Simulation summary

LiB2F7 (P2_1) was studied in DFT (PBE), where its E_f equals -2.90 eV/atom.

Li2CuPb (F-43m) was studied in rVV10, where its E_f equals -0.18 eV/atom.

K4(CO3)(O2) (P-1) was studied in DFT (PBEsol), where its V/N equals 18.3 A^3/atom.

TiGeSb (P4/nmm) was studied in r²SCAN+rVV10, where its calculated density equals 7.20 g/cm^3, its formation energy ΔEcp relative to the most competing phases equals -23 meV atom⁻¹, its E_coh per atom equals 4.41 eV/atom and its DOS at EF equals 0.40 per eV per atom.